WO3 (space group P63/mcm), holes by r²SCAN + SOC → Seebeck coefficient α for a doping density of 1e+18/cm³ at 300 K 722 μV K⁻¹, Seebeck coefficient α for a doping density of 1e+19/cm³ at 300 K 523 μV K⁻¹, Seebeck coefficient α for a doping density of 1e+20/cm³ at 300 K 325 μV K⁻¹, Seebeck coefficient α for a doping density of 1e+21/cm³ at 300 K 132 μV K⁻¹